Task: estimate the PBEsol with the coupling to phonons result for CuLaGeH (space group #164).
Answer: linear specific heat coefficient 5.23 mJ/(mol K²)

Q: What does PBEsol with the coupling to phonons give for cubic Laves phase Mg<sub>2</sub>Th?
A: The linear specific heat coefficient is 9.60 mJ/(mol K²).

Task: estimate the PBEsol with the coupling to phonons result for CaYIr4 (space group F-43m).
Answer: linear specific heat coefficient 32.64 mJ/(mol K²)

Q: What does PBEsol with the coupling to phonons give for Pd<sub>2</sub>Tc<sub>3</sub>Li (space group #187)?
A: The linear specific heat coefficient is 24.72 mJ/(mol K²).

Q: What does PBEsol with the coupling to phonons give for Cu<sub>2</sub>LaSrSb<sub>2</sub> (space group #164)?
A: The linear specific heat coefficient is 7.70 mJ/(mol K²).

Task: estimate the PBEsol with the coupling to phonons result for AuAg<sub>2</sub>Pd (space group #123).
Answer: linear specific heat coefficient 3.31 mJ/(mol K²)